{"formula": "CaSnGeO5", "sg": "C2/c, no. 15", "xc": "r2SCAN", "cell volume [Å³]": 411.5, "number of formula units Z": 4}
{"formula": "thallium mononitrate-II", "sg": "P31, no. 144", "xc": "r2SCAN", "volume of the unit cell [Å³]": 677.7, "number of atoms in the cell": 45}
{"formula": "Sc2InBN4", "sg": "Pm, no. 6", "xc": "WC", "unit cell volume [Å³]": 98.39, "number of atoms in the cell": 8}
{"formula": "diamond-cubic germanium", "xc": "PET-OMAD-S (machine-learned potential)", "unit cell volume (8 atoms) [Å³]": 182.4, "volume per atom [Å³]": 22.80}
{"formula": "PdAgZnTl", "sg": "F-43m, no. 216", "xc": "HSE06", "unit cell volume [Å³]": 282.1, "number of formula units Z": 4, "volume per atom [Å³]": 17.63}
{"formula": "LaRh2Ga", "sg": "Cmcm, no. 63", "xc": "PBE", "unit cell volume (16 atoms) [Å³]": 307.4}
{"formula": "PbSiC2", "sg": "Amm2, no. 38", "xc": "PBEsol", "cell volume (Z = 4) [Å³]": 244.1}
{"formula": "C15 ZrNi2", "xc": "EAM (force field)", "volume of the unit cell (Z = 8) [Å³]": 321.8}
{"formula": "Ca3Ag2Sn2As4", "sg": "P-3m1, no. 164", "xc": "r²SCAN+rVV10", "unit cell volume [Å³]": 277.6, "number of formula units Z": 1}
{"formula": "Cs5Au3F", "sg": "I4/mcm, no. 140", "xc": "r2SCAN", "volume of the unit cell (36 atoms) [Å³]": 1485}
{"formula": "IrNi4Si10", "sg": "Immm, no. 71", "xc": "PBE", "unit cell volume [Å³]": 414.8, "number of atoms in the cell": 30}
{"formula": "In4Al3P5As2", "sg": "R3m, no. 160", "xc": "r2SCAN", "cell volume V (hexagonal axes, Z = 3) [Å³]": 1011}
{"formula": "Hg2Zn3Te5", "sg": "Cm, no. 8", "xc": "SevenNet-l3i5 (machine-learned potential)", "unit cell volume [Å³]": 645.7, "number of formula units Z": 2}
{"formula": "TlNb4O5F", "sg": "P4/mmm, no. 123", "xc": "SevenNet-l3i5 (machine-learned potential)", "unit cell volume [Å³]": 154.1, "number of atoms in the cell": 11, "volume per atom [Å³]": 14.01}
{"formula": "Ba2ScHfO6", "sg": "Fm-3m, no. 225", "xc": "LDA", "volume of the conventional unit cell [Å³]": 559.7, "number of formula units Z": 4, "volume per atom [Å³]": 13.99}
{"formula": "TaMo2", "sg": "I4/mmm, no. 139", "xc": "MACE-MPA-0 (machine-learned potential)", "unit cell volume (Z = 2) [Å³]": 98.23, "volume per atom [Å³]": 16.37}